First-principles data

| formula | symmetry | system | method | calculated minimum vertical band gap [eV] |
|---|---|---|---|---|
| NiCs2TeO6 | P-3m1, No. 164 | at 4 GPa | GW (G₀W₀@r2SCAN) | 4.123 |